Simulation summary

## Ba3Si2 (P4_32_12)
r2SCAN results
distance to the convex hull: 0.0 meV/atom
atomisation energy per atom: 3.57 eV atom⁻¹
density: 4.60 g/cm^3

## Au6GaBi (P4/mmm)
r2SCAN results
plasma energy: 5.14 eV
rms Fermi velocity ⟨v_F²⟩^(1/2): 7.93 ×10⁵ m/s
bulk resistivity × electron mean free path: 16.2 ×10⁻¹⁶ Ω m²
minimum plasma frequency: 5.05 eV
ω_p,max: 5.18 eV
best-axis ρλ: 15.7 ×10⁻¹⁶ Ω m²

## Sr3BiV3O12 (C2/m)
r²SCAN + spin-orbit coupling results
valence-band spin splitting: 0.00 meV
spin-splitting coefficient α_VB: 0.00 eV Å
conduction-band spin splitting Δ_c: 0.00 meV
SOC-induced spin-splitting parameter α (conduction band): 0.00 eV Å

## Ag2MnSb2S6 (C2/m)
r2SCAN results
normalized volume derivative of the magnetic moment, (V/M)(dM/dV): 0.23
bulk modulus B: 55.9 GPa

## Rh4Cu3Ge (I4/mmm)
r2SCAN results
remark: metallic, and in good metals electrons carry most of the heat
ratio of bulk modulus to shear modulus: 3.03
speed of longitudinal sound waves: 5.33 km/s
sound velocity v_T (shear mode): 2.55 km/s
mean sound speed: 2.87 km/s
Debye temperature: 364 K
minimum phonon thermal conductivity: 1.1 W/m-K

## NaZnHP2O7 (P-1)
HSE06 results
calculated minimum vertical gap between the valence and conduction bands: 6.91 eV
calculated SOC-corrected band gap: 6.80 eV

## Ga2VO4 (Imma)
r²SCAN+U results
Λ_50 (r2SCAN+U phonon BTE, 300 K): 118.4 nm
four-phonon contribution to the total scattering rate of heat-carrying phonons at 300 K (BTE, r2SCAN+U): 3.0 %

## Lu3Si5/O-terminated diamond (111) Schottky junction
r²SCAN with HSE06 band edges results
remark: this method failed its lab check
Φ_Bn: 4.28 eV
Φ_Bp: 1.02 eV

## Na2CeO3 (C2/c)
r2SCAN results
modulus of elasticity in shear: 37 GPa
Young's modulus (Y): 94 GPa

## Ca2ZnSnO5 (Cmc2_1), 300 K
r2SCAN results
v_median of heat carriers along the axis of largest κ: 2.6 km/s
median lifetime of the phonons responsible for heat conduction along the easiest heat-flow direction: 3.0 ps

## AcWO4F (C2/m)
r2SCAN results
mean atoms-in-molecules (AIM) charge on Ac: 2.46 e
mean atoms-in-molecules (AIM) charge on W: 2.96 e
mean atoms-in-molecules (AIM) charge on O: -1.15 e
mean atoms-in-molecules (AIM) charge on F: -0.82 e

## CaCuP (P6_3/mmc), copper-on-calcium antisite defect, growth conditions giving the lowest defect formation energy
r²SCAN with HSE06 band edges results
formation energy with the Fermi level at midgap: 0.66 eV